[r2SCAN] Fe0.675P0.15C0.1V0.075 glass (remark: a learned potential made the glass; this method failed its lab check): vibrational thermal conductivity at 300 K = 0.84 W/(m K)
[r2SCAN] Ra2LaPO6 [#225]: formation energy = -2.88 eV/atom
[r2SCAN] Ba2CdB2O6 [#12], (100) slab, 12.7 Å film: surface ionization energy = 4.26 eV
[r2SCAN] AgPaVS4 [#74]: energy above hull = 0.0 meV/atom, cohesive energy = 5.02 eV/atom, density = 5.65 g/cm³, formation energy with spin-orbit coupling = -1.350 eV/atom
[r2SCAN+rVV10] amorphous In0.4Zn0.37Zr0.23O1.43 (remark: a learned potential made the glass; this method failed its lab check; its conductivities tend to be low): Allen-Feldman thermal conductivity (100 K) = 0.457 W/(m K), Allen-Feldman thermal conductivity (150 K) = 0.608 W/(m K), Allen-Feldman thermal conductivity (200 K) = 0.710 W/(m K), Allen-Feldman thermal conductivity (250 K) = 0.780 W/(m K), Allen-Feldman thermal conductivity (400 K) = 0.885 W/(m K), Allen-Feldman thermal conductivity (500 K) = 0.916 W/(m K)
[r2SCAN] YPaS3 [#62]: largest spin moment within a sphere = 1.01 μB, best other order less best altermagnet = -0.2 meV per magnetic atom
[HSE06] Pd3Ag4 [Immm], (100) surface, 4.2 Å film (remark: doubtful): density of states within about 0.2 eV of the Fermi level = 0.298 states/eV per atom
[HSE06] RaSr4Se5 [#12]: computed least direct gap = 3.45 eV, computed band gap with spin-orbit coupling = 2.86 eV, computed least direct gap with spin-orbit coupling = 3.29 eV